Q: What does r2SCAN+rVV10 give for Br2HgPb in No. 166?
A: The conduction-band effective mass parallel to the ab plane is 0.32 m_e and the conduction-band effective mass along c is 0.65 m_e.

Task: estimate the r2SCAN+rVV10 result for Nb3Br8 in P-3m1.
Answer: conduction-band effective mass parallel to the ab plane 4.0 m_e

Task: estimate the r²SCAN result for Ba2O6PdPt in No. 164.
Answer: conduction-band effective mass parallel to the ab plane 1.9 m_e and conduction-band effective mass along c 2.1 m_e

Q: What does r²SCAN give for Nd2GeB2O8 in Pbcn?
A: The electron effective mass along the b axis is 0.67 m_e, the conduction-band effective mass along c is 0.68 m_e and the electron effective mass along [100] is 1.2 m_e.

Q: What does r2SCAN+rVV10 give for CaCl6DyK in No. 163?
A: The conduction-band effective mass parallel to the ab plane is 2.6 m_e and the conduction-band effective mass along c is 8.4 m_e.

Task: estimate the r²SCAN result for Li2TiSe3 in C2/m.
Answer: electron eff. mass (9° off the (100) normal) 0.98 m_e, electron effective mass along the b axis 1.7 m_e and electron mass 9° off the c-axis 1.8 m_e

Task: estimate the r2SCAN+rVV10 result for Bi2K3Te6Y in No. 12.
Answer: electron effective mass along the b axis 0.30 m_e, electron effective mass along [100] 0.31 m_e and electron effective mass perpendicular to the ab plane 8.1 m_e

Q: What does r²SCAN give for AuF6Mg in No. 148?
A: The conduction-band effective mass parallel to the ab plane is 16 m_e and the conduction-band effective mass along c is 6.2 m_e.

Task: estimate the r2SCAN+rVV10 result for C4H6BF4LiO2 in No. 19.
Answer: electron effective mass along [100] 4.3 m_e

Q: What does r2SCAN+U give for AmCrO3 in No. 62?
A: The conduction-band effective mass along c is 4.9 m_e, the electron effective mass along [100] is 6.7 m_e and the electron effective mass along the b axis is 6.8 m_e.

Task: estimate the r²SCAN result for H5K in No. 44.
Answer: conduction-band effective mass along c 0.42 m_e, electron effective mass along [100] 0.52 m_e and electron effective mass along the b axis 0.85 m_e

Task: estimate the r2SCAN+U result for titanium(III) phosphate in No. 62.
Answer: electron effective mass along [100] 2.0 m_e, conduction-band effective mass along c 15 m_e and electron effective mass along the b axis 16 m_e

Task: estimate the r2SCAN+U result for La2MoO5 in P4/m.
Answer: conduction-band effective mass along c 17 m_e

Task: estimate the r²SCAN result for Cu2HgO in No. 141.
Answer: conduction-band effective mass parallel to the ab plane 0.61 m_e and conduction-band effective mass along c 0.39 m_e

Task: estimate the r2SCAN+rVV10 result for Na2Rb2SeTe in No. 99.
Answer: conduction-band effective mass parallel to the ab plane 0.27 m_e and conduction-band effective mass along c 0.25 m_e

Task: estimate the r2SCAN+rVV10 result for BaHo2S4 in Pnma.
Answer: electron effective mass along the b axis 0.29 m_e, conduction-band effective mass along c 0.61 m_e and electron effective mass along [100] 1.0 m_e

Q: What does r2SCAN+rVV10 give for Pr2Br5 in P21/m?
A: The electron effective mass along the b axis is 0.84 m_e, the electron m* at 6° relative to [10−1] is 3.1 m_e and the electron m* at 23° relative to [101] is 19 m_e.

Q: What does r²SCAN give for F4H2Mg3O2 in No. 58?
A: The electron effective mass along the b axis is 0.50 m_e, the electron effective mass along [100] is 0.51 m_e and the conduction-band effective mass along c is 0.51 m_e.

Task: estimate the r²SCAN result for copper bismuth oxide in No. 108.
Answer: conduction-band effective mass parallel to the ab plane 3.1 m_e and conduction-band effective mass along c 6.5 m_e

Q: What does r2SCAN+U+rVV10 give for Br8Cs3Tl3V in No. 166?
A: The conduction-band effective mass parallel to the ab plane is 0.52 m_e and the conduction-band effective mass along c is 0.91 m_e.

Q: What does r2SCAN+rVV10 give for BrIRh2Te2 in No. 8?
A: The electron m* at 11° relative to [10−1] is 0.34 m_e, the electron effective mass along the b axis is 0.35 m_e and the electron eff. mass (29° off the (100) normal) is 0.67 m_e.

Task: estimate the r2SCAN+rVV10 result for Tl2ZnCl2F2 in C2/m.
Answer: electron effective mass at 11° from the a axis 0.36 m_e and electron effective mass perpendicular to that direction 0.47 m_e

Q: What does r2SCAN+U+rVV10 give for F11OV3 in No. 7?
A: The conduction-band effective mass along c is 2.1 m_e and the electron effective mass along the b axis is 14 m_e.

Task: estimate the r2SCAN+rVV10 result for BrIrTe2 in No. 160.
Answer: conduction-band effective mass parallel to the ab plane 1.2 m_e and conduction-band effective mass along c 0.34 m_e

Q: What does r2SCAN+rVV10 give for GaLi2Se4Tl in No. 82?
A: The conduction-band effective mass parallel to the ab plane is 0.27 m_e and the conduction-band effective mass along c is 0.39 m_e.

Task: estimate the r²SCAN result for Wadsley–Roth Nb12O33W.
Answer: electron effective mass along the b axis 0.44 m_e, electron mass 18° off the ab-plane normal 2.0 m_e and electron effective mass at 18° from the a axis 3.2 m_e

Q: What does r²SCAN give for AlSc3Se6 in No. 36?
A: The electron effective mass along [100] is 0.49 m_e, the electron effective mass along the b axis is 2.0 m_e and the conduction-band effective mass along c is 3.0 m_e.

Q: What does r2SCAN+rVV10 give for CsLiPaTe3 in No. 11?
A: The electron effective mass along the b axis is 9.7 m_e.

Task: estimate the r²SCAN result for AsBeCuO4 in No. 82.
Answer: conduction-band effective mass parallel to the ab plane 0.44 m_e and conduction-band effective mass along c 0.48 m_e

Task: estimate the r2SCAN+U result for manganese uranate in No. 74.
Answer: electron effective mass along the b axis 5.5 m_e, conduction-band effective mass along c 11 m_e and electron effective mass along [100] 40 m_e

Q: What does r2SCAN+U+rVV10 give for Cl2O2ScV in No. 25?
A: The electron effective mass along the b axis is 2.2 m_e and the electron effective mass along [100] is 2.5 m_e.

Q: What does r²SCAN give for InO8Rb4Y3 in No. 166?
A: The conduction-band effective mass parallel to the ab plane is 0.34 m_e and the conduction-band effective mass along c is 0.50 m_e.